DFT results

When C₂HK₅N₄ [No. 130] is calculated with r2SCAN+rVV10, the single-axis rms displacement u_rms (K, 0 K) is 0.063 Å, the single-axis rms displacement u_rms (C, 0 K) is 0.064 Å, the single-axis rms displacement u_rms (N, 0 K) is 0.076 Å and the single-axis rms displacement u_rms (H, 0 K) is 0.164 Å. We ran HSE06 with spin–orbit coupling on half-Heusler ThPtSn and found that its intrinsic carrier density at 600 K is 1.4e+16 per cm³ and its intrinsic carrier density at 900 K is 6.6e+17 per cm³.